r2SCAN+rVV10 gives the (010) surface of Cs(NH3)OH [P21/c] (ending in H over N and, on the other side, ending in H over NH) a surface energy averaged over both terminations of 0.29 J m-2 and a mean surface stress (f_xx + f_yy)/2 (tension positive) of 0.2 N/m.
r2SCAN+U gives the (10-10) surface of BaCaFe4O8 [P-31m] (ending in BaCaO2 over Fe2O3 and, on the other side, ending in Fe2O3 over Fe2O3) a surface energy averaged over both terminations of 1.29 J m-2, a filled surface-state level above E_v of 0.89 eV, an energy separation of unfilled surface states below the conduction-band bottom of 0.52 eV and a mean surface stress (f_xx + f_yy)/2 (tension positive) of 0.4 N/m.
r²SCAN predicts that ScPd2Sn2 (001) [Pmmn, #59] (terminated by ScSn over Pd and Pd and, on the other side, terminated by Pd over 2 Sn) has a surface energy averaged over both terminations of 1.07 J m-2 and a mean surface stress (f_xx + f_yy)/2 (tension positive) of 1.9 N/m.
r²SCAN gives G-phase Ti6Ni7Al16 (100) (terminated by 4 Al over Ti and, on the other side, terminated by 4 Al over Ti4Ni3) a surface energy averaged over both terminations of 2.12 J m-2 and a mean surface stress (f_xx + f_yy)/2 (tension positive) of 1.1 N/m.
r²SCAN predicts that Sr2Fe2OSe2F2 (101) [I4/mmm, #139] (terminated by Sr over F and, on the other side, terminated by FeO over Sr) has a surface energy averaged over both terminations of 0.82 J m-2, an energy separation of unfilled surface states below the conduction-band bottom of 0.29 eV and a mean surface stress (f_xx + f_yy)/2 (tension positive) of 0.8 N/m.
r2SCAN+rVV10 predicts that La3Pt3Bi4 (100) [I-43d, #220] (terminated by LaPt over 2 Bi and, on the other side, terminated by 2 Bi over La2Pt2) has a surface energy averaged over both terminations of 1.07 J m-2 and a mean surface stress (f_xx + f_yy)/2 (tension positive) of 0.3 N/m.
r2SCAN+rVV10 gives AgMg2InSe4 (001) [Cm, #8] (terminated by Se over In and, on the other side, terminated by Se over Mg) a surface energy averaged over both terminations of 0.58 J m-2 and a mean surface stress (f_xx + f_yy)/2 (tension positive) of 0.8 N/m.
r²SCAN predicts that 12R-Cs2NaAlF6 (0001) (terminated by half a plane of Na over Cs and, on the other side, terminated by half a plane of Na over CsF3) has a surface energy averaged over both terminations of 0.48 J m-2, a filled surface-state level above E_v of 0.44 eV and a mean surface stress (f_xx + f_yy)/2 (tension positive) of 0.0 N/m.
r²SCAN gives La2PdAu3Ge4 (112) [P4mm, #99] (terminated by half a plane of Au over PdGe and, on the other side, terminated by half a plane of Au over Ge) a surface energy averaged over both terminations of 1.02 J m-2 and a mean surface stress (f_xx + f_yy)/2 (tension positive) of 1.3 N/m.
r2SCAN+rVV10 predicts that the (103) surface of Sr7Bi3O2 [I4/mmm] (ending in Bi over Sr and, on the other side, ending in Sr over SrO) has a surface energy averaged over both terminations of 0.62 J m-2 and a mean surface stress (f_xx + f_yy)/2 (tension positive) of 0.6 N/m.
r²SCAN gives MnFe3B4 (100) [Pm, #6] (terminated by FeB over FeB and MnB and, on the other side, terminated by FeB over MnB) a surface energy averaged over both terminations of 2.67 J m-2 and a mean surface stress (f_xx + f_yy)/2 (tension positive) of 2.5 N/m.
r²SCAN gives AlB2-type HoB2 (10-10) (terminated by B over B and, on the other side, terminated by Ho over B) a surface energy averaged over both terminations of 2.62 J m-2 and a mean surface stress (f_xx + f_yy)/2 (tension positive) of 1.6 N/m.
r²SCAN predicts that NbRu2Ir (001) [P4/mmm, #123] (terminated by NbIr over 2 Ru and, on the other side, terminated by 2 Ru over NbIr) has a surface energy averaged over both terminations of 3.16 J m-2 and a mean surface stress (f_xx + f_yy)/2 (tension positive) of 3.1 N/m.
r²SCAN gives Y3Mg3RhCuZn (10-10) [P-6, #174] (terminated by half a plane of Mg over Zn and, on the other side, terminated by half a plane of Mg over MgCu) a surface energy averaged over both terminations of 1.10 J m-2 and a mean surface stress (f_xx + f_yy)/2 (tension positive) of 0.5 N/m.
r²SCAN gives huntite CaMg3(CO3)4 (10-11) (terminated by O over O and Mg and, on the other side, terminated by O over O and C) a surface energy averaged over both terminations of 0.59 J m-2, a filled surface-state level above E_v of 0.49 eV and a mean surface stress (f_xx + f_yy)/2 (tension positive) of 1.5 N/m.
r²SCAN gives MgRu2O6 (10-11) [P321, #150] (terminated by O (out of RuO3) over Ru and, on the other side, terminated by RuO2 (out of RuO3) over 3 O) a surface energy averaged over both terminations of 1.45 J m-2 and a mean surface stress (f_xx + f_yy)/2 (tension positive) of -1.2 N/m.
r²SCAN gives SrGaAl (10-10) [P-6m2, #187] (terminated by Sr over Ga and, on the other side, terminated by Al over Ga) a surface energy averaged over both terminations of 1.13 J m-2 and a mean surface stress (f_xx + f_yy)/2 (tension positive) of 0.2 N/m.
r²SCAN predicts that Cu2HgSiSe2S2 (113) [Fmm2, #42] (terminated by half a plane of Se over Cu and, on the other side, terminated by half a plane of Se over Si) has a surface energy averaged over both terminations of 0.44 J m-2 and a mean surface stress (f_xx + f_yy)/2 (tension positive) of 0.5 N/m.
r²SCAN gives LaTi2Ir2 (001) [I4/mmm, #139] (terminated by La over Ir and, on the other side, terminated by Ir over 2 Ti) a surface energy averaged over both terminations of 1.52 J m-2 and a mean surface stress (f_xx + f_yy)/2 (tension positive) of 1.1 N/m.
r2SCAN+rVV10 gives Pb7SnTe8 (311) [Fm-3m, #225] (terminated by half a plane of Pb over 4 Te) a surface energy averaged over both terminations of 0.44 J m-2 and a mean surface stress (f_xx + f_yy)/2 (tension positive) of 0.1 N/m.
r2SCAN+rVV10 predicts that Ba7Bi3O2 (001) [I4/mmm, #139] (terminated by BaBi over Ba2O and, on the other side, terminated by Ba2O over Bi) has a surface energy averaged over both terminations of 0.45 J m-2 and a mean surface stress (f_xx + f_yy)/2 (tension positive) of 1.2 N/m.
r²SCAN predicts that Tb2Ni2Sn (110) [P4/mbm, #127] (terminated by half a plane of Tb over 2 Sn and, on the other side, terminated by half a plane of Tb over Ni) has a surface energy averaged over both terminations of 1.37 J m-2 and a mean surface stress (f_xx + f_yy)/2 (tension positive) of 1.0 N/m.
r²SCAN predicts that Tl2Zr3OF12 (01-12) [R-3m, #166] (terminated by Tl2F2 over 2 F, Zr, F, TlF2 and F and, on the other side, terminated by 2 F over Zr, F, TlF2 and 3 F) has a surface energy averaged over both terminations of 0.45 J m-2 and a mean surface stress (f_xx + f_yy)/2 (tension positive) of 0.5 N/m.
r²SCAN predicts that the (11-21) surface of NdAuIn [P-62m] (ending in AuIn over Nd and, on the other side, ending in 2 Au over 2 Nd) has a surface energy averaged over both terminations of 1.01 J m-2 and a mean surface stress (f_xx + f_yy)/2 (tension positive) of 1.2 N/m.